With DFT-HSE06, we obtain for the point defect C(Sb) in rhombohedral LaSrSbTe (R3m, No. 160) (remark: further charges may be stable) a (0/-1) thermodynamic transition level above the valence band edge of 0.15 eV and a (0/-1) thermodynamic transition level below the conduction band edge of 0.76 eV.
Calculations on trigonal Y2CuS3 (P-3m1, No. 164) with SCAN yield a density of states within about 0.2 eV of the Fermi energy of 0.241 states/eV per atom.
Calculations on Mo2IrB2 (Pnnm) with DFT-r2SCAN yield a g(E_F) of 0.47 per eV per atom.
With DFT-PBEsol, we obtain for Bi3ZrIr4O14 (R-3m) a bulk modulus B of 216 GPa.
Calculations on orthorhombic Ti2TaC (Cmmm, No. 65) with DFT-HSE06 yield a density of states within about 0.2 eV of the Fermi energy of 0.482 states/eV per atom and an average band velocity magnitude at E_F of 4.120 10⁵ m/s.
With r²SCAN+rVV10, we obtain for rhombohedral PuCe3Rb4S8 (R-3m, No. 166) an average QTAIM atomic volume of Rb of 28.1 Å³, an average QTAIM atomic volume of Ce of 20.7 Å³, an average QTAIM atomic volume of Pu of 21.1 Å³ and an average QTAIM atomic volume of S of 34.1 Å³.
With DFT-r2SCAN, we obtain for trigonal Pd2EuLiAs2 (P-3m1, No. 164) an E_f of -0.90 eV/atom.
With a photodiode's simulation (drift-diffusion, with HSE06's gap and AMSET on r²SCAN's bands), we obtain for α-Y2Si2O7 a product of 3 dB bandwidth and QE of 0.00 GHz and a quantum efficiency at a wavelength of 193 nm of 0.00 %.
Calculations on KAgNpTe3 (Cmcm) with r²SCAN+rVV10 yield a net magnetization of 0.00 μB/atom.
With r²SCAN with HSE06 band edges, we obtain for the point defect Nd(Sr) in rhombohedral WSr3O6 (R-3, No. 148) (under the most favorable growth conditions for the defect) (remark: further charges may be stable) an energy of formation for net charge +1 with the electron chemical potential at the VBM of -3.22 eV and an energy of formation for net charge 0 with the electron chemical potential at the VBM of 0.53 eV.
Calculations on PSF3 (Pmn21) (at 4 GPa) with vdW-DF-cx yield an electron effective mass of 1.30 m₀.
With DFT-HSE06, we obtain for N on Se's site in AgGaTeSe (Cc) a (0/-1) thermodynamic transition level above the valence band edge of 0.03 eV and a (0/-1) thermodynamic transition level below the conduction band edge of 1.26 eV.